DFT results

With GW (G0W0@r2SCAN), we obtain for OsSbS [P21/c] a theoretical band gap of 1.60 eV. In experiments on OsSbS (P21/c), the band gap is 1.2 eV (thermal gap, from data above 700 K, resistivity vs temperature).
Calculations on MgZn2S3 [Imm2] with DFT-HSE06 yield a theoretical band gap of 3.70 eV.